## cubic Si4Ge3C in P-43m
GFN1-xTB (tight binding) results
cell volume V (8 atoms): 155.9 Å³

## cubic strontium titanium tin oxide Sr2TiSnO6 in Fm-3m
MACE-MPA-0 (machine-learned potential) results
unit cell volume (Z = 4): 519.9 Å³

## orthorhombic barium copper platinum germanide Ba2CuPtGe6 in Amm2
LDA results
volume of the unit cell (Z = 2): 407.1 Å³

## tetragonal intermetallic NbVRu in I4mm
r²SCAN+SOC results
unit-cell volume (6 atoms): 89.47 Å³

## monoclinic Cu2In2Te3S in C2
r²SCAN+rVV10 results
unit cell volume: 437.6 Å³
number of formula units Z: 2

## BaSr(ClO4)Cl3 in Pmn21
r2SCAN results
unit cell volume (20 atoms): 416.4 Å³

## hexagonal yttrium palladium indium silicide Y3PdIn3Si2 in P-62m
r2SCAN results
unit-cell volume (9 atoms): 195.1 Å³

## orthorhombic intermetallic Au9Cu2Ag in Cmmm
PBEsol results
volume of the conventional unit cell: 386.0 Å³
number of formula units Z: 2

## tetragonal rubidium calcium chloride Rb2CaCl4 in I4/mmm
r²SCAN+rVV10 results
conventional cell volume: 457.1 Å³
number of atoms in the cell: 14

## HfTiSi in P4/nmm
PBEsol results
unit cell volume (Z = 2): 100.4 Å³
volume per atom: 16.73 Å³

## SrHg in Pm-3m
PBE results
conventional cell volume: 64.94 Å³
number of atoms in the cell: 2
volume per atom: 32.47 Å³

## orthorhombic scandium tantalum cadmium arsenide ScTaCdAs in Pmmn
PET-OMAD-S (machine-learned potential) results
unit cell volume (8 atoms): 159.7 Å³